First-principles data

amorphous cobalt-zirconium-yttrium-iron (63 at.% Co, 14 at.% Zr, 12 at.% Y and 11 at.% Fe) was studied in r2SCAN (remark: a learned potential made the glass), where its phonon contribution to the entropy at 300 K equals 4.07 k_B per atom and its zero-point vibrational energy equals 31.0 meV/atom.
SbScTeY (R3m, #160) was studied in r²SCAN+rVV10, where its distance to the convex hull equals 69 meV/atom, its atomization energy per atom equals 4.80 eV/atom, its DOS at the Fermi level equals 0.50 per eV per atom, its bare electronic specific heat coefficient γ equals 4.72 mJ/(mol K²), its ρ_calc equals 5.80 g/cm^3 and its formation energy E_f calculated with spin–orbit coupling (SOC) equals -1.336 eV/atom.
Within r²SCAN+rVV10, Ba3Cu2Sb4 (C2/m) is found to have a distance to the convex hull of 89 meV/atom, an atomization energy per atom of 3.68 eV/atom, a DOS at the Fermi level of 0.43 per eV per atom, a bare electronic specific heat coefficient γ of 9.18 mJ/(mol K²), a ρ_calc of 5.85 g/cm^3 and a formation energy E_f calculated with spin–orbit coupling (SOC) of -0.782 eV/atom.
Ta2O5 (C2/m) was studied in PBEsol, where its lowest zone-center optical phonon frequency (negative if imaginary) equals 95.15 cm-1, its orientation-averaged linear thermal expansion coefficient αL(300 K) equals -5.811 ppm/K, its mode-averaged Grüneisen parameter at T = 300 K equals -0.201, its Cp at 300 K equals 131.53 J/(mol K) and its entropy at 298.15 K equals 161.14 J/(mol K). Experimentally, Ta2O5 (phase not stated) has a linear thermal expansion coefficient of 0.55 10⁻⁶/K and a standard entropy of 34.2 cal/(mol K) (298 K). Experimentally, Ta2O5 (β) has a heat capacity of 32.3 cal/(mol K) (298 K).
La2ScPt3Sn4 (P-4m2) was studied in r2SCAN, where its distance to the convex hull equals 94 meV/atom, its atomization energy per atom equals 5.16 eV/atom, its DOS at the Fermi level equals 0.39 per eV per atom, its bare electronic specific heat coefficient γ equals 9.3 mJ/(mol K²), its ρ_calc equals 9.75 g/cm^3 and its formation energy E_f calculated with spin–orbit coupling (SOC) equals -0.952 eV/atom.
Au5Sr7 (C2/m, #12) was studied in r2SCAN, where its distance to the convex hull equals 40 meV/atom, its atomization energy per atom equals 3.15 eV/atom, its DOS at the Fermi level equals 0.51 per eV per atom, its bare electronic specific heat coefficient γ equals 14.4 mJ/(mol K²), its ρ_calc equals 6.32 g/cm^3 and its formation energy E_f calculated with spin–orbit coupling (SOC) equals -0.674 eV/atom.
melt-quenched amorphous SiC0.163 (ρ = 2.503 g/cm³) was studied in r²SCAN+rVV10 (remark: a learned potential made the glass), where its phonon contribution to the entropy at 300 K equals 2.16 k_B per atom and its zero-point vibrational energy equals 69.0 meV/atom.
Within r2SCAN, Ba2Pd3Zn5 (Ibam, #72) is found to have a distance to the convex hull of 45 meV/atom, an atomization energy per atom of 2.83 eV/atom, a DOS at the Fermi level of 0.38 per eV per atom, a bare electronic specific heat coefficient γ of 9.1 mJ/(mol K²) and a ρ_calc of 7.19 g/cm^3.